Formula & Symmetry & Functional & Minimum electron effective mass m*_e,min over all directions [mₑ] & Electron effective mass along the heaviest direction [mₑ] & Electron effective mass m_n* (density of states) [mₑ] & Effective DOS N_c (T = 300 K) [cm^-3] & Effective hole mass [mₑ] & Hole effective mass along the lightest direction [mₑ] \\
\hline
Bi4GeS7 & Cm, No. 8 & HSE06 + spin-orbit coupling & 0.15 & 0.98 & 0.29 & 3.9e+18 & 0.80 & 0.60 \\